Simulation summary

Ta5Cr4Co in P4/mmm | GGA-PBEsol | conventional cell volume (Z = 1) 142.4 Å³
Cu4ZnCoPb2Se8 in Amm2, orthorhombic | GGA-PBEsol | volume of the conventional unit cell 731.0 Å³ | number of atoms in the cell 32
KPbSeI in R3m, rhombohedral | GGA-PBEsol | volume of the conventional unit cell (hexagonal axes, 12 atoms) 416.9 Å³ | volume per atom 34.74 Å³
C8H6Se2 in P2_1/c, monoclinic | HSE06+D3(BJ) | cell volume 383.2 Å³ | number of formula units Z 2
Ca2SeF2 in Fmmm, orthorhombic | PBE0 | unit cell volume (Z = 4) 353.0 Å³
Cu2V6O15 in P-1 | r2SCAN+U | cell volume (23 atoms) 266.6 Å³
Rb2MoF4Br2 in I4/mmm, tetragonal | HSE | unit cell volume 458.5 Å³ | number of atoms in the cell 18
Ti3Rh2 in P4/mmm, tetragonal | r²SCAN | conventional cell volume (10 atoms) 151.4 Å³
AgS in Pnma, orthorhombic | GGA-PBE | unit cell volume (Z = 16) 701.5 Å³ | volume per atom 21.92 Å³
ordered In0.2Ga0.6Al0.2N in Imm2, orthorhombic | PET-OMat-S (machine-learned potential) | unit cell volume (20 atoms) 246.1 Å³ | volume per atom 12.31 Å³
CoNi4 in Immm, orthorhombic | GGA-PBEsol | unit cell volume 103.7 Å³ | number of formula units Z 2
K2Te5 in C2/m, monoclinic | GGA-PBEsol | conventional cell volume (Z = 2) 503.4 Å³
CaNi4Sb2 in I4/mcm, tetragonal | SevenNet-l3i5 (machine-learned potential) | unit cell volume 462.8 Å³ | number of formula units Z 4
TiCr2 in Fd-3m, cubic | r²SCAN | conventional cell volume 317.8 Å³ | number of formula units Z 8
half-Heusler HfIrAs in F-43m, cubic | MS0 | volume of the conventional unit cell 221.5 Å³ | number of formula units Z 4 | volume per atom 18.46 Å³
ScInO3 in R3c, rhombohedral | GGA-PBEsol | unit cell volume (hexagonal axes, 30 atoms) 364.3 Å³ | volume per atom 12.14 Å³